[r²SCAN] NaNiUS3 [No. 63]: total magnetic moment = 1.00 μB per formula unit
[r²SCAN] BaPd3In2 [No. 191]: total magnetic moment = 0.00 μB per formula unit
[r²SCAN] Sc4FePd3 [P4/mmm]: total magnetic moment = 1.24 μB per formula unit
[r²SCAN+rVV10] TlTmTe2 [No. 166] (remark: 4f moments left out): total magnetic moment = 0.00 μB per formula unit
[r²SCAN] AuSb [Fm-3m]: total magnetic moment = 0.00 μB per formula unit
[r²SCAN+rVV10] Mg3HgTe4 [No. 121]: total magnetic moment = 0.00 μB per formula unit
[r²SCAN] RhTaO4 [No. 13]: total magnetic moment = 0.00 μB per formula unit
[r²SCAN] GdHf6NbO16 [P1] (remark: the magnetic order is undecided): total magnetic moment = 7.00 μB per formula unit
[r²SCAN] SrTc2As2 [No. 139]: total magnetic moment = 1.79 μB per formula unit
[r²SCAN] PbAs2O6 [No. 162]: total magnetic moment = 0.00 μB per formula unit
[r²SCAN] TaNb4V [No. 123]: total magnetic moment = 0.00 μB per formula unit
[r²SCAN] La2O2(CN2) [Fmmm]: total magnetic moment = 0.00 μB per formula unit
[r²SCAN] CaCd2N2 [No. 164]: total magnetic moment = 0.00 μB per formula unit
[r²SCAN] KZrS2 [R-3m]: total magnetic moment = 0.00 μB per formula unit
[PBE+U] CsCuMnF6 [No. 15]: total magnetic moment = 0.00 μB per formula unit
[rMS-RPBEl] Hf2Co7 [C2/m] (remark: another spin order may be lower): total magnetic moment = 9.31 μB per formula unit
[r²SCAN] Zr9Ni11 [No. 87]: total magnetic moment = 0.00 μB per formula unit
[LDA] TlNiS [No. 14]: total magnetic moment = 0.00 μB per formula unit
[HSE06] RbNaMnF5 [No. 47] (remark: another spin order may be lower): total magnetic moment = 4.0 μB per formula unit
[r²SCAN+U] VOF2 [P1]: total magnetic moment = 0.00 μB per formula unit
[HSE06] MnFe2Pt9 [No. 123] (remark: not the ground state): total magnetic moment = 15.73 μB per formula unit
[r²SCAN] Nb2RhPt9 [No. 123]: total magnetic moment = 0.00 μB per formula unit
[r²SCAN] pyrite-type PtN2: total magnetic moment = 0.00 μB per formula unit
[r²SCAN+rVV10] Gd2Ni2Cl [No. 194]: total magnetic moment = 0.00 μB per formula unit
[r²SCAN] sarrabusite (Pb5Cu(SeO3)4Cl4): total magnetic moment = 0.00 μB per formula unit
[r²SCAN] Bi2(SeO3)3 [No. 14]: total magnetic moment = 0.00 μB per formula unit
[r²SCAN+U] CuNiHfO4 [No. 7]: total magnetic moment = 0.20 μB per formula unit
[HSE06] Na2MgSiO4 [No. 7]: total magnetic moment = 0.00 μB per formula unit
[r²SCAN+rVV10] La3As4 [No. 11]: total magnetic moment = 0.00 μB per formula unit
[HSE06+D3] TaS2I2 [C2/m]: total magnetic moment = 0.00 μB per formula unit
[r²SCAN+U] Cd2Fe(PO4)2 [P-1]: total magnetic moment = 0.00 μB per formula unit
[vdW-DF] Ni4ZnO5 [Immm] (remark: not the ground state): total magnetic moment = 7.5 μB per formula unit